DFT results

beta-SiC / PET-OMAD-S (machine-learned potential) / cell volume V (Z = 4): 82.77 Å³
Pb2BiNbO6 (P4/mmm) / MACE-MPA-0 (machine-learned potential) / cell volume: 156.7 Å³ / number of formula units Z: 1